Simulation summary

When Ba2FO3Y (P4/nmm) is calculated with r²SCAN, the cell volume per atom is 18.6 Å³ per atom.